DFT results

AlGa3P2Sb2 in C2, -3% biaxial strain parallel to (100); DFT (PBEsol); lowest optical phonon frequency at Γ (imaginary shown as negative) 64.43 1/cm
Zr6Al2GaC3 in C2/m, -3% biaxial strain parallel to (001); PET-OMAD-S (machine-learned potential); lowest optical phonon frequency at Γ (imaginary shown as negative) 102.2 1/cm
Zn2Hg4Se5Te in P3m1, +1% biaxial strain in the (10-10) plane; PET-MAD-S 1.6 (machine-learned potential); lowest optical phonon frequency at Γ (imaginary shown as negative) 17.95 1/cm
LiCuGa2Se4 in I-4, +1.5% uniaxial strain along [110]; DFT (PBEsol); lowest optical phonon frequency at Γ (imaginary shown as negative) 62.68 1/cm
Sc4In2GaN7 in R3m; r2SCAN meta-GGA; lowest optical phonon frequency at Γ (imaginary shown as negative) 67.18 1/cm; average κ_L at 300 K 6.255 W m-1 K-1; κ_lat ⊥ c at 300 K 7.174 W m-1 K-1; average lattice thermal conductivity of the isotopically pure crystal at 300 K 6.263 W m-1 K-1
RbCa2Cl5 in Immm; DFT-LDA; lowest optical phonon frequency at Γ (imaginary shown as negative) 54.22 1/cm
ZrTi2NbN4 in P4/mmm; SevenNet-0 (machine-learned potential); lowest optical phonon frequency at Γ (imaginary shown as negative) 73.92 1/cm
CaAlSi in Cmcm; DFT (PBEsol); lowest optical phonon frequency at Γ (imaginary shown as negative) 154.6 1/cm; λ_e-ph 0.463; electron MFP at 300 K 6.995 nm
AgCu7 in P4/mmm; DFT (PBEsol); lowest optical phonon frequency at Γ (imaginary shown as negative) 66.93 1/cm
MgZnGeS4 in I-4, -1.2% uniaxial strain parallel to [110]; DFT (PBEsol); lowest optical phonon frequency at Γ (imaginary shown as negative) 100.1 1/cm; direction-averaged optical dielectric constant 5.838; static refractive index n(0) averaged over directions 2.416
HfSnS4 in Cmmm; DFT (PBEsol); lowest optical phonon frequency at Γ (imaginary shown as negative) -68.09 1/cm
CsGaC2S6 in R-3; DFT (PBEsol); lowest optical phonon frequency at Γ (imaginary shown as negative) 30.23 1/cm
BaTiAs2O8 in P-3; SevenNet-0 (machine-learned potential); lowest optical phonon frequency at Γ (imaginary shown as negative) 59.69 1/cm
V6CuNi in Pm-3; DFT (PBEsol); lowest optical phonon frequency at Γ (imaginary shown as negative) 154.1 1/cm
VMoSi3Ge in Cm; r2SCAN meta-GGA; lowest optical phonon frequency at Γ (imaginary shown as negative) 186.2 1/cm
Ti4AlGeC2 in P-6m2; DFT (PBEsol); lowest optical phonon frequency at Γ (imaginary shown as negative) 104.1 1/cm
Pb6SSe5 in C2/m; GFN1-xTB (tight binding); lowest optical phonon frequency at Γ (imaginary shown as negative) -68.14 1/cm
Sc2Se2Te in Immm; DFT (PBEsol); lowest optical phonon frequency at Γ (imaginary shown as negative) 48.09 1/cm
HfZr3Sb2As2 in P3m1; SevenNet-0 (machine-learned potential); lowest optical phonon frequency at Γ (imaginary shown as negative) 51.79 1/cm
L12 Ni3Sn in Pm-3m, -0.8% uniaxial strain parallel to [001]; PET-OMAD-S (machine-learned potential); lowest optical phonon frequency at Γ (imaginary shown as negative) 145.9 1/cm
Lu2AsBi in R-3m, +1.2% biaxial strain in the (0001) plane; r2SCAN meta-GGA; lowest optical phonon frequency at Γ (imaginary shown as negative) 82.66 1/cm
TiPdPt6 in C2/m; EAM (force field); lowest optical phonon frequency at Γ (imaginary shown as negative) 67.08 1/cm
In2AlN2As in P3m1, using the In2AlN2P cell parameters; r2SCAN meta-GGA; lowest optical phonon frequency at Γ (imaginary shown as negative) 16.41 1/cm
CdSiN2 in I-42d, +1.2% biaxial strain parallel to (001); DFT (PBEsol); lowest optical phonon frequency at Γ (imaginary shown as negative) 122.0 1/cm; direction-averaged optical dielectric constant 5.859; static refractive index n(0) averaged over directions 2.421; optical anisotropy Δn (n_e − n_o) -0.071
TiIrCoAl in F-43m, at 12 GPa; SevenNet-l3i5 (machine-learned potential); lowest optical phonon frequency at Γ (imaginary shown as negative) 136.5 1/cm
VNbMoP3 in R3, +0.8% biaxial strain parallel to (0001); r2SCAN meta-GGA; lowest optical phonon frequency at Γ (imaginary shown as negative) 199.2 1/cm
Ba4SnP in P4/mmm; PET-MAD-S 1.6 (machine-learned potential); lowest optical phonon frequency at Γ (imaginary shown as negative) 16.06 1/cm
Mg2Cd2HgTe5 in Imm2, +0.8% biaxial strain in the (100) plane; r2SCAN meta-GGA; lowest optical phonon frequency at Γ (imaginary shown as negative) 23.47 1/cm; direction-averaged optical dielectric constant 6.979; static refractive index n(0) averaged over directions 2.642
ordered Si0.5Ge0.5O2 in P1, pressurized to 4 GPa; DFT (PBEsol); lowest optical phonon frequency at Γ (imaginary shown as negative) 78.65 1/cm
KCs2P in Fm-3m; DFT (PBEsol); lowest optical phonon frequency at Γ (imaginary shown as negative) 57.11 1/cm; optical anisotropy Δn (n_e − n_o) 0.000
SnGe2O6 in P-31m; SevenNet-l3i5 (machine-learned potential); lowest optical phonon frequency at Γ (imaginary shown as negative) 159.1 1/cm
ZrGa2 in Cmcm; PET-OMAD-S (machine-learned potential); lowest optical phonon frequency at Γ (imaginary shown as negative) 76.56 1/cm